Calculated properties

* CoAu2Sn4 (C2/m): DFT (r2SCAN) free-carrier plasma frequency 5.12 eV, RMS Fermi velocity 7.23 ×10⁵ m/s, interconnect figure of merit ρλ 15.2 ×10⁻¹⁶ Ω m², minimum plasma energy ħω_p 4.11 eV, maximum plasma frequency 6.34 eV, figure of merit ρλ along the optimal transport axis 10.4 ×10⁻¹⁶ Ω m²